CaMgCl$_4$ (space group P2/m) / r2SCAN+rVV10 / magnetic moment per formula unit: 0.00 μB
CaLaScHfO$_6$ (space group Pc) / DFT-r2SCAN / magnetic moment per formula unit: 0.00 μB
Co$_3$NiIr$_2$ (space group P$\bar{6}$2m) / DFT-r2SCAN / magnetic moment per formula unit: 7.42 μB
K2NiF4-type Ba$_2$ZrO$_4$ / DFT-r2SCAN / magnetic moment per formula unit: 0.00 μB
KPu$_4$Br$_8$ (space group R$\bar{3}$m) / r2SCAN+rVV10 / magnetic moment per formula unit: 0.00 μB
HfRhZn (space group Pnma) / r2SCAN+rVV10 / magnetic moment per formula unit: 0.00 μB
Rb$_2$PtP$_2$ (space group Cmcm) / r2SCAN+rVV10 / magnetic moment per formula unit: 0.00 μB
TaNbN2I2 (space group Pmm2) / r2SCAN+rVV10 / magnetic moment per formula unit: 0.00 μB
Pd5Te (space group C2/m) / DFT-PBEsol / magnetic moment per formula unit: 0.00 μB
KLa2FeO6 (space group R-3) / PBEsol+U (remark: another spin order may be lower) / magnetic moment per formula unit: 3.0 μB
Sn$_2$Te$_2$Se (space group R$\bar{3}$m) / r2SCAN+rVV10 / magnetic moment per formula unit: 0.00 μB
Nb$_2$CuAl$_3$ (space group R$\bar{3}$m) / DFT-r2SCAN / magnetic moment per formula unit: 0.00 μB
PNS (space group P2$_1$2$_1$2$_1$) / r2SCAN+D4 / magnetic moment per formula unit: 0.00 μB
CaMn2Si2N (space group I4/mmm) / DFT-r2SCAN (remark: not the ground state) / magnetic moment per formula unit: 4.67 μB
CoB2O4 (space group P1) / r2SCAN+U (remark: the magnetic order is undecided) / magnetic moment per formula unit: 0.00 μB
Fe$_4$Pt$_4$AlGa (space group P2/m) / DFT (LDA) (remark: another spin order may be lower) / magnetic moment per formula unit: 10.51 μB
LaAlCrS$_4$ (space group I4/mcm) / r2SCAN+rVV10 / magnetic moment per formula unit: 0.00 μB
Sc$_3$Ge$_7$ (space group Cmmm) / r2SCAN+rVV10 / magnetic moment per formula unit: 0.00 μB
PbSn2Br6 (space group C2/m) / r2SCAN+rVV10 / magnetic moment per formula unit: 0.00 μB
Ta₅WCrC₅ (space group I4mm, #107) / DFT-r2SCAN / magnetic moment per formula unit: 0.00 μB
YNbN$_2$ (space group R$\bar{3}$m) / DFT-r2SCAN / magnetic moment per formula unit: 0.00 μB
Mg$_4$Rh$_7$P$_6$ (space group Im$\bar{3}$m) / DFT-r2SCAN / magnetic moment per formula unit: 0.00 μB
Sc$_2$CuS$_2$Te$_2$O$_{14}$ (space group P$\bar{1}$) / optPBE-vdW (remark: another spin order may be lower) / magnetic moment per formula unit: 1.00 μB
MgCoAl$_4$O$_8$ (space group F$\bar{4}$3m) / DFT-HSE06 (remark: another spin order may be lower) / magnetic moment per formula unit: 3.00 μB